First-principles data

Crystal; Space group; Functional; Result
BaTi2Nb2O6; P4/mmm; r²SCANh; "unit cell volume 136.9 Å³; number of atoms in the cell 11; volume per atom 12.45 Å³"
Al2Ti; I4_1/amd; PET-MAD-S 1.6 (machine-learned potential); "unit cell volume (24 atoms) 376.9 Å³; volume per atom 15.71 Å³"
Hf4NbMoC2N4; P1; DFT-PBEsol; unit cell volume (12 atoms) 134.1 Å³
Mn3Fe9Co4; Pmmm; MEAM (force field); "unit cell volume (16 atoms) 187.7 Å³; volume per atom 11.73 Å³"
Al15Co17; Fm-3m; DFT-r2SCAN; unit cell volume (Z = 4) 1453 Å³
CsH2I; Pmmn; DFT (LDA); "unit cell volume 215.8 Å³; number of formula units Z 2"
Mn2NaHO2; Cc; DFT-r2SCAN; "unit cell volume (Z = 4) 306.5 Å³; volume per atom 12.77 Å³"
YLuInO2; I4mm; DFT-HSE06; unit cell volume (10 atoms) 204.2 Å³
Ca2BaCl6; C2/c; r²SCAN+rVV10; "unit cell volume 978.5 Å³; number of atoms in the cell 36"
InLuC3N6; R3c; DFT-HSE06; "unit cell volume (hexagonal axes) 978.2 Å³; number of atoms in the cell 66"
InPbSb; P3m1; MACE-MPA-0 (machine-learned potential); unit cell volume (3 atoms) 96.73 Å³
Cd5SSe4; R3m; DFT-r2SCAN; "unit cell volume (hexagonal axes, 30 atoms) 843.7 Å³; volume per atom 28.12 Å³"